DFT results

r2SCAN+rVV10 predicts that CdH2I2 (space group I4/mcm) has a mean Bader basin volume (Cd) of 21.7 Å³, a mean Bader basin volume (H) of 9.4 Å³ and a mean Bader basin volume (I) of 47.4 Å³. DFT-r2SCAN predicts that Zn2MoO4(TeO3) (space group P21) has a powder d of 0.91 pm/V, a largest d with pump and harmonic polarised alike of 1.61 pm/V and a Miller ratio of 0.041 pm/V. DFT-r2SCAN predicts that TiNb2 (space group I4/mmm) has a density of states within about 0.4 eV of the Fermi level of 1.536 states/eV per atom. r2SCAN+U gives MnGe2F6 (space group P21/c) an isochoric specific heat at 298 K of 0.623 J/(g K). r2SCAN+U predicts that Ca2TaMoO6 (space group P21/m) has a volume of 12.3 Å³ per atom. DFT-r2SCAN gives Ba2Ag2Zn (space group C2/m) a unscreened plasma energy of free electrons of 2.66 eV, a least unscreened plasma energy over polarisations of 2.08 eV, a lowest plasmon of 7.57 eV, a plasmonic quality −ε1/ε2 at 633 nm of 0.90, a sunlight absorbed by an opaque piece of 35 % and a daylight through a 10 nm film of 44 %. r2SCAN shifted to the HSE06 gap predicts that Cs2K2IrO4 (space group C2/m) has a refractive index at 589 nm (at 32° from c) of 1.82, a refractive index at 589 nm (at 52° from a) of 2.07 and a refractive index at 589 nm (along b) of 2.09. DFT-r2SCAN predicts that Ru2O5 (space group C2/m) (at 300 K) has a lattice thermal conductivity of 32 W/(m K), an isotopically pure lattice thermal conductivity of 32 W/(m K), a lattice thermal conductivity in 100 nm grains of 15 W/(m K), a lattice thermal diffusivity of 13 mm²/s, an isochoric heat capacity of 2.43 MJ/(m³ K) and a heat capacity weighted anharmonic linewidth percent of frequency of 0.86. DFT-r2SCAN gives Pd5Pt6Al (space group Immm) an electrons per atom (filled shells, Pd 4d) of 9.2, a band centre from the Fermi level (filled shells, Pd 4d) of -2.84 eV, an electrons per atom (filled shells, Pt 5d) of 9.0, a band centre from the Fermi level (filled shells, Pt 5d) of -3.20 eV, an electrons per atom (filled shells, Al 3p) of 2.1 and a band centre from the Fermi level (filled shells, Al 3p) of -4.68 eV. DFT-r2SCAN predicts that Ba2PuNbO6 (space group C2/m) has an energy above hull of 0.0 meV/atom, a cohesive energy of 6.33 eV/atom, a density of 7.49 g/cm³ and a formation energy with spin-orbit coupling of -3.244 eV/atom. DFT-PBEsol predicts that the (11-20) surface of SrTa2O6 (space group P-31m) (10.6 Å slab) has a surface energy of 0.93 J/m². DFT-r2SCAN gives Ag3Sn (space group Pm-3m) a mean Bader basin volume (Ag) of 18.3 Å³ and a mean Bader basin volume (Sn) of 20.7 Å³.